Simulation summary

## Sn3As4 [I-43d]
DFT (PBE) results
cell volume (28 atoms): 800.0 Å³
volume per atom: 28.57 Å³

## Sb2Te3 [Pnma]
PBE+D3(BJ) results
cell volume (Z = 4): 633.0 Å³